Pd(NO3)2 (P21/c) by r²SCAN+rVV10 -> u_rms(Pd) along a at 298 K 0.125 Å, √⟨u_b²⟩ of Pd at 298 K 0.108 Å, Pd c-axis RMS displacement at 298 K 0.092 Å, u_rms(N) along a at 298 K 0.125 Å, √⟨u_b²⟩ of N at 298 K 0.115 Å, N c-axis RMS displacement at 298 K 0.100 Å
PdSn (Pnma) by DFT-PBEsol -> density of states N(E) averaged over approximately E_F ± 0.4 eV 0.258 states/eV per atom
HgBeSi2N4 (I-4) by Meep, on r²SCAN with the gap of HSE06 -> WGP ER (λ = 193 nm) 18.8 dB, wire-grid transmission for the passed polarisation at 193 nm 35 %
OsBr3Cl (Cc) by r²SCAN+rVV10 shifted to the HSE06 gap -> calculated absorption threshold measured from the band-gap energy 0.02 eV, optical absorption edge at 10 μm⁻¹ (direct transitions only) 1.10 eV, direct absorption coefficient at 589 nm 9.8 per μm, ideal solar cell efficiency for a 0.5 μm thick absorber with direct absorption only 30.5 %